First-principles data

Ta2Nb3Mo2 in R-3m, No. 166 | r2SCAN | unit cell volume (hexagonal axes, Z = 3) 361.8 Å³
KLuS2 in R-3m, No. 166 | PBE | unit cell volume (hexagonal axes, Z = 3) 302.1 Å³
PdAuCuSn4 in P2/m | PBEsol | unit cell volume 299.2 Å³ | number of atoms in the cell 14 | volume per atom 21.37 Å³
rhombohedral Sm | vdW-DF-cx | unit cell volume (hexagonal axes) 286.5 Å³ | number of atoms in the cell 9 | volume per atom 31.83 Å³
TlFeCl6 in R-3, No. 148 | r²SCAN+rVV10 | unit cell volume (hexagonal axes, 24 atoms) 557.0 Å³
Na2ZnSiO4 in C2221 | PBE+D3 | unit cell volume (32 atoms) 407.7 Å³
CuFeRhO4 in P4122, No. 91 | r²SCAN+U | unit cell volume (Z = 4) 298.8 Å³
La3BiO6 in Ia-3 | HSE06 | unit cell volume (80 atoms) 1437 Å³ | volume per atom 17.96 Å³
RbBaP in F-43m, No. 216 | r²SCAN+rVV10 | unit cell volume 463.2 Å³ | number of formula units Z 4
Ca5As8 in C2/m, No. 12 | PBEsol | unit cell volume 642.1 Å³ | number of formula units Z 2 | volume per atom 24.69 Å³
Ba3GaGeH5 in R3m | r2SCAN | unit cell volume (hexagonal axes, 30 atoms) 630.3 Å³
MgZn4CdS6 in C2, No. 5 | PBEsol | unit cell volume (24 atoms) 495.2 Å³ | volume per atom 20.63 Å³